Calculated properties

Crystal & Symmetry & Theory & Hull distance [meV atom⁻¹] & Cohesive energy [eV/atom] & Total DOS at the Fermi energy [per eV per atom] & Unrenormalised electronic heat capacity coefficient [mJ/(mol K²)] & Crystal density [g/cm^3] \\
\hline
orthorhombic Zr$_2$TiN$_3$ & Immm, #71 & r²SCAN & 63 & 6.96 & 0.38 & 5.34 & 6.68 \\
CaAl2Ge2 & P-3m1 & r²SCAN & 0.0 & 3.89 & 0.05 & 0.65 & 3.69 \\